Computed values

crystal  space group  system  method  work function φ [eV]  measured
tetragonal BNNiSm(110) surface  P4/nmm, No. 129  spin polarisation off  r²SCAN  2.99  -
orthorhombic SbSe4Sn2(100) surface  Fdd2, No. 43  10.4 Å thick film  r²SCAN  5.28  -
C15 HfNi2(111) surface  -  top layer 3 Ni, then Hf  r²SCAN  4.79  -
hexagonal Co3Ta(0001) surface  P63/mmc, No. 194  10.3 Å thick film  r²SCAN  4.92  -
tetragonal La2MgNi2(100) surface  P4/mbm, No. 127  top layer Ni, then La  r²SCAN  2.94  -
tetragonal B4CeOs4(110) surface  P42/n, No. 86  top layer half a layer of Ce, then B  r²SCAN  3.17  -
monoclinic As3BrHg2(010) surface  C2/c, No. 15  9.3 Å thick film  r²SCAN  5.41  -
hexagonal Al3Ba5Ga2Sn(10-11) surface  P-6m2, No. 187  top layer half a layer of Ba, then Al  r²SCAN  2.18  -
Heusler ScPd2In  Fm-3m  (100) surface, ending in 2 Pd over ScIn  r²SCAN  4.55  -
Ta5NbMo6  Immm  (001) surface, 6.8 Å film  r2SCAN+SOC  4.74  -
rhombohedral CsEuS2(10-14) surface  R-3m, No. 166  top layer S, then CsEu  r2SCAN+rVV10  4.33  -
orthorhombic IrO4Sr(010) surface  Pbcm, No. 57  top layer 2 O, then O  r²SCAN  6.43  -
orthorhombic RhSiTi(013) surface  Pnma, No. 62  -  r²SCAN  4.37  -
tetragonal GaHf4Ni(101) surface  P4/mcc, No. 124  -  r²SCAN  3.74  -
cubic ZnZr3(100) surface  Pm-3n, No. 223  top layer Zr, then Zr2Zn  r²SCAN  3.23  -
cubic Gd2O7V2(110) surface  Fd-3m, No. 227  top layer GdVO3, then 2 O  r²SCAN  3.73  -
CSnZr2 MAX phase(10-10) surface  -  top layer Sn (out of Zr2Sn), then 2 Zr (out of Zr2Sn) and 2 C  r²SCAN  3.73  -
rhombohedral CHfZr2(10-17) surface  R-3m, No. 166  -  r²SCAN  3.48  -
Li4W2Mn3H18  Imm2  (100) surface, no spin  r²SCAN  4.61  -
cubic Ga2RhRu(111) surface  Fm-3m, No. 225  top layer Ga, then Ru  r²SCAN  4.76  -
D03 Fe3Ge(311) surface  -  -  r²SCAN  4.37  -
Sr2CuGeSi2  Fmmm  (111) surface  r²SCAN  3.04  -
C54 TiSi2  Fddd  (110) surface, 8.2 Å film  r2SCAN+D3(BJ)  3.98  TiSi2 (Fddd): work function = 3.95 eV
PdSnSe2  Pmn21  (010) surface  r2SCAN+rVV10  5.16  -